Computed values

With DFT-PBEsol, we obtain for AgLi in R-3m a unit cell volume (hexagonal axes, 6 atoms) of 90.06 Å³. With vdW-DF3-opt1, we obtain for Ba2YPdO6 in Fm-3m a unit cell volume of 575.3 Å³, a number of atoms in the cell of 40 and a volume per atom of 14.38 Å³. With MACE-MPA-0 (machine-learned potential), we obtain for La2CdSi in Fm-3m a volume of the conventional unit cell of 441.2 Å³ and a number of atoms in the cell of 16. Calculations on TiNi2Zn in P4/mmm with MS0 yield a cell volume of 49.25 Å³ and a number of formula units Z of 1. With DFT-PBEsol, we obtain for Tl3TaSe4 in I-43m a volume of the unit cell (16 atoms) of 476.0 Å³. Calculations on W3HfSe6Te2 in Pmm2 with PBE+D3(BJ) yield a unit cell volume of 262.0 Å³ and a number of atoms in the cell of 12. With DFT-PBEsol, we obtain for Ga2PAs in Cm a volume of the unit cell of 511.8 Å³ and a number of atoms in the cell of 24. Calculations on Ti2NbVSi4 in Pmmm with DFT-PBE yield a unit-cell volume of 116.4 Å³ and a number of formula units Z of 1. With HSE06+D3(BJ), we obtain for Hg2SbI2 in P-1 a unit cell volume of 339.0 Å³, a number of atoms in the cell of 10 and a volume per atom of 33.90 Å³. With PET-MAD-S 1.6 (machine-learned potential), we obtain for Cd3HgSe4 in Pm a cell volume V of 232.7 Å³ and a number of formula units Z of 1. Calculations on Ba2HfZrSi2O10 in P-1 with DFT-PBEsol (remark: doubtful) yield a cell volume of 226.6 Å³ and a number of formula units Z of 1. Calculations on FeSO4 in Pnma with vdW-DF3-opt2 yield a unit cell volume (24 atoms) of 282.2 Å³ and a volume per atom of 11.76 Å³. With DFT (LDA), we obtain for Cu5Ag in F-43m a unit cell volume (24 atoms) of 290.7 Å³ and a volume per atom of 12.11 Å³. Calculations on Sn4S3Se3Te2 in P3m1 with rVV10 yield a volume of the unit cell of 323.7 Å³ and a number of formula units Z of 1. Calculations on orthorhombic LaGaO3 in Pnma with rev-vdW-DF2 yield a unit cell volume (20 atoms) of 240.0 Å³ and a volume per atom of 12.00 Å³. With DFT-r2SCAN, we obtain for Sr3Al2S6 in I4/mmm a conventional cell volume of 512.6 Å³ and a number of formula units Z of 2. With DFT-r2SCAN, we obtain for TiNiB in Cmcm a conventional cell volume (Z = 4) of 124.7 Å³. With DFT-PBEsol, we obtain for CdZnGe2As4 in I-4 a conventional cell volume of 378.4 Å³ and a number of formula units Z of 2. With rVV10, we obtain for C10H4Cl4N2O2 in C2/c a conventional cell volume (Z = 4) of 1158 Å³. With DFT-PBEsol, we obtain for rhombohedral Bi2Te3 a unit cell volume (hexagonal axes) of 504.8 Å³ and a number of atoms in the cell of 15. With r2SCAN+U, we obtain for Ca2Cu(SeO2Cl)2(SeO3)2 in P-1 a conventional cell volume of 312.9 Å³ and a number of formula units Z of 1. With PET-OMat-S+D3(BJ) (machine-learned potential), we obtain for Ga8Te2Se3S3 in P3m1 a unit cell volume (16 atoms) of 392.7 Å³ and a volume per atom of 24.55 Å³. Calculations on MgVO3 in P-1 with DFT-r2SCAN yield a unit cell volume (10 atoms) of 99.40 Å³. With r2SCAN+U, we obtain for NiHfO3 in R-3 a unit cell volume (hexagonal axes) of 339.3 Å³ and a number of formula units Z of 6.